formula & space group & method & remark & highest zone-center phonon [cm-1] \\
\hline
Ge3C & R-3m & DFT-r2SCAN & without LO-TO splitting & 653 \\
Ta2NiSi2 & Immm & SevenNet-0 (machine-learned potential) & without LO-TO splitting & 437 \\